First-principles data

Ca$_{3}$Mg$_{2}$Cu$_{2}$As$_{4}$ (P$\bar{3}$m1) by HSE06 -> calculated bandgap 0.9 eV
BaCe2MnS5 (I4/mcm) by HSE06 -> calculated bandgap 2.1 eV
RbNiIrCl$_{6}$ (P312) by HSE06 -> calculated bandgap 3.6 eV
Rh$_{3}$Al (I4/mmm) by r2SCAN -> calculated bandgap 0.0 eV
PdAu$_{8}$Al$_{2}$ (C2/m) by HSE06 -> calculated bandgap 0.0 eV
LaPtPd$_{2}$Ga$_{2}$ (Cmmm), -3.6% biaxial strain in the (010) plane by HSE06 -> calculated bandgap 0.0 eV
KGdPo2 (R-3m) by HSE06 -> calculated bandgap 1.6 eV
BaCaAsCl (R3m) by HSE06 -> calculated bandgap 1.9 eV
HfAlIr2 (Fm-3m) by HSE06 -> calculated bandgap 0.0 eV
InAl$_{3}$P$_{2}$As$_{2}$ (Amm2), +2.4% uniaxial strain along [100] by PBE0 -> calculated bandgap 2.7 eV
Sr$_{8}$Rh$_{3}$TiO$_{16}$ (I$\bar{4}$2m) by HSE06 -> calculated bandgap 1.1 eV
Na$_{2}$CaUCl$_{8}$ (P2/m) by HSE06 -> calculated bandgap 3.2 eV
Na$_{2}$HfSi$_{2}$O$_{7}$ (P$\bar{1}$) by r2SCAN -> calculated bandgap 5.4 eV
SnGeO$_{3}$ (R$\bar{3}$) by TASK -> calculated bandgap 3.4 eV
K$_{4}$RhSbCl$_{12}$ (P4/mmm) by HSE06 -> calculated bandgap 1.3 eV
Rb2PbSnCl6 (P21/c) by HSE06 -> calculated bandgap 2.6 eV
rhombohedral antimony by MN12-SX -> calculated bandgap 0.0 eV [experiment: Sb (amorphous): band gap 0.1 eV]
PtTiF$_{7}$ (P$\bar{1}$) by r2SCAN+rVV10 -> calculated bandgap 1.2 eV
nickelblödite (Na$_{2}$Ni(SO$_{4}$)$_{2}$·4H$_{2}$O) by HSE06 -> calculated bandgap 6.1 eV
La4Tl3 (R-3) by HSE06 -> calculated bandgap 0.0 eV
AgAl$_{2}$PSeS (Cmc2$_{1}$) by HSE06 -> calculated bandgap 2.3 eV
CaMn2(PO4)2 (C2/c) by r2SCAN+U -> calculated bandgap 3.8 eV
AlInS$_{3}$ (R3m), on the lattice of AlInSe3 by ωB97X -> calculated bandgap 6.8 eV
KTlCdGeTe$_{4}$ (I222) by HSE06 -> calculated bandgap 1.5 eV
C$_{3}$H$_{10}$N$_{2}$O$_{2}$ (Pna2$_{1}$) by HSE06 -> calculated bandgap 6.3 eV
delafossite copper indium oxide by HSE06 -> calculated bandgap 1.7 eV
Sc6In2O (Fm-3m), (111) surface, 20.5 Å film by SG4 -> calculated bandgap 0.0 eV
Zn2Sn2Sb3N (C2) by r2SCAN -> calculated bandgap 0.0 eV
Zr$_{2}$Ru$_{5}$InSi$_{2}$ (P4/mbm) by r2SCAN -> calculated bandgap 0.0 eV
LaGdN$_{2}$ (R$\bar{3}$m) by r2SCAN -> calculated bandgap 0.5 eV
Ta2V2CN3 (P3m1) by r2SCAN -> calculated bandgap 0.0 eV
Pd7AsP2 (I4/mmm) by r2SCAN -> calculated bandgap 0.0 eV